First-principles data

PBEsol run on rhombohedral LaScIn2O6 in R32 finished: cell volume V (hexagonal axes, 30 atoms) = 397.1 Å³
PBEsol run on tetragonal Pt2AuZn in P4/mmm finished: cell volume V = 59.86 Å³, number of atoms in the cell = 4